DFT results

Calculations on Sn2BeMo3Nb3 (space group P-62m) (element: Sn) with a learned potential, harmonic, on a structure that the potential relaxed and DFT didn't yield an upper edge divided by lower edge of the lowest-frequency gap in the phonon spectrum computed with a machine-learning force field (1 without a gap) of 2.25, a vibrational zero-point energy calculated with a machine learning force field of 40.6 meV atom⁻¹, a harmonic lattice entropy at 298 K from ML force field phonons of 261.0 J/(mol K), a Sn-projected average phonon frequency ⟨ω⟩ (ML potential) of 161 cm-1 and a MLIP-predicted per-axis RMS thermal displacement of Sn atoms at 298 K of 0.065 angstrom.